First-principles data

| Formula | Space group | Functional | Result |
|---|---|---|---|
| ordered Hf₀.₂₅Zr₀.₇₅O₂ | C2/c | GGA-PBEsol | unit-cell volume (48 atoms) 529.0 Å³ |
| Cs₂TiBr₅I | I4mm | GGA-PBEsol | unit-cell volume 625.3 Å³; number of formula units Z 2 |
| TiMoPtNi | Pmmm | PET-OMat-S (machine-learned potential) | unit-cell volume (Z = 1) 57.12 Å³ |
| Ta₆NbMo₅ | Immm | GGA-PBEsol | unit-cell volume (Z = 2) 396.2 Å³ |